* Mg3Co7B2 (R-3m): r2SCAN ρλ along the worst axis 114 ×10⁻¹⁶ Ω m²
* fluorite calcium fluoride, oxygen-on-fluorine substitution paired with an yttrium-on-calcium substitution (O_F–Y_Ca): r2SCAN (remark: the host may rearrange around O_F–Y_Ca(+2)) (+1/+2) level relative to the valence band maximum 0.44 eV
* alpha-titanium nitride bromide, small electron polaron: r2SCAN+rVV10 (remark: no self-trapped carrier was found) polaron stabilization energy 0.00 eV
* Mn3PbBr8 (R-3m): r2SCAN+U+rVV10 main component Vzz of the EFG tensor at Pb 6.50 ×10²¹ V/m², quadrupole asymmetry parameter for lead 0.00, main component Vzz of the EFG tensor at Mn -1.26 ×10²¹ V/m², quadrupole asymmetry parameter for manganese 0.94, abs(CQ) for Mn 10.1 MHz, highest NQR transition frequency for Mn 2.69 MHz
* Sn2NaSb2 (R-3m): r2SCAN+rVV10 average Bader volume of Na 10.7 Å^3, average Bader volume of Sn 27.6 Å^3, average Bader volume of Sb 42.6 Å^3
* YZr2Ir3 (P4/mmm): r2SCAN magnitude of ms(Ir) with SOC 0.00 μB, net spin magnetic moment including spin–orbit interaction 0.00 μB per formula unit
* RbSrCO3F (P-6m2): r2SCAN elastic constant C11 91.7 GPa, elastic constant C12 34.2 GPa, elastic constant C13 23.4 GPa, elastic constant C33 100 GPa, elastic constant C44 16.7 GPa
* R-3m MgAl2Se4(0001) on R-3m RbHoS2(0001): r2SCAN+rVV10 W_sep 0.198 J m⁻², closest atomic contact across the interface 3.79 angstrom, interface dipole barrier 1.87 eV
* ScAgSiSe4 (I-4): PBEsol ΔHf -0.69 eV atom⁻¹
* LaLiGe2 (Pnma), p-type carriers: HSE06 + SOC max. power factor/τ (T = 300 K) 0.47 ×10¹⁰ W/(m K² s), max. power factor/τ (T = 600 K) 0.51 ×10¹⁰ W/(m K² s), max. power factor/τ (T = 900 K) 0.069 ×10¹⁰ W/(m K² s)
* Pd3CrH (Pm-3m): r2SCAN imaginary dielectric function ε2 (interband only) at 0.5 eV 117, imaginary dielectric function ε2 (interband only) at 0.75 eV 51, imaginary dielectric function ε2 (interband only) at 1 eV 20, imaginary dielectric function ε2 (interband only) at 1.25 eV 18, imaginary dielectric function ε2 (interband only) at 1.5 eV 17, imaginary dielectric function ε2 (interband only) at 2 eV 11
* VTaSi (P4/nmm): r2SCAN cell volume per atom 14.5 Å³ per atom
* FeAu (P4/mmm): r2SCAN vibrational Helmholtz free energy at 50 K 23 meV per atom, vibrational Helmholtz free energy at 100 K 18 meV per atom, vibrational Helmholtz free energy at 200 K -6 meV per atom, vibrational Helmholtz free energy at 298 K -42 meV per atom, vibrational Helmholtz free energy at 600 K -196 meV per atom, vibrational Helmholtz free energy at 1000 K -459 meV per atom
* PtSeS (P3m1): HSE06 + SOC Seebeck coefficient Sa of the undoped material at 300 K -644 μV/K, Seebeck coefficient Sa of the undoped material at 600 K -330 μV/K, Seebeck coefficient Sa of the undoped material at 900 K -216 μV/K, thermopower S (undoped, c direction, 300 K) -5 μV/K, thermopower S (undoped, c direction, 600 K) -53 μV/K, thermopower S (undoped, c direction, 900 K) -69 μV/K
* PaGaTl2F8 (I-4m2): r2SCAN + SOC valence-band spin-splitting energy 0.00 meV, energy separation of the spin-split conduction bands 0.00 meV
* ordered Ga0.25Al0.75Sb (P-43m), (100) surface, terminated by a half layer of GaAl over 2 Sb, from the bulk band edges: HSE06 valence band maximum below the vacuum level 4.93 eV
* Sc4ZrCo5 (P4/mmm): r2SCAN plasma frequency 4.19 eV, root mean square (RMS) electron velocity on the Fermi surface 5.43 ×10⁵ m/s, ρ0 × λ 16.1 ×10⁻¹⁶ Ω m², lowest plasma frequency ωp 3.79 eV, max. plasma freq. 4.38 eV, product of bulk resistivity and mean free path (ρ0λ) along the optimal axis 14.7 ×10⁻¹⁶ Ω m²
* Cu3YLa2O6 (C2/m), under biaxial strain of +3% in the (001) plane, other dimensions fixed: PBEsol computed minimum direct energy gap 2.521 eV
* CaCu2SiTe3S (Pc): PBEsol (remark: doubtful) orientationally averaged effective hole mass (harmonic average) 0.360 mₑ
* Ba5Sb2P (C2/c): r2SCAN+rVV10 Ba 5d PDOS at EF (states/eV/Ba atom) 0.039, Sb 5s PDOS at EF (states/eV/Sb atom) 0.003, Sb 5p PDOS at EF (states/eV/Sb atom) 0.013, P 3p PDOS at EF (states/eV/P atom) 0.011
* chromium orthovanadate (P21): r2SCAN+U Nv at 300 K 8.2e+19 cm⁻³, energy offset ΔE to the next same-spin valence band 0.37 eV, energy spacing ΔE between the α- and β-spin valence-band tops 0.97 eV
* DyCuZnAl2 (I4mm): PBEsol B0 98 GPa
* YPd5Si (P4/mmm): HISS computed E_gap 0.00 eV
* Zn2GaTaN4 (Pmn21): r2SCAN B0 172 GPa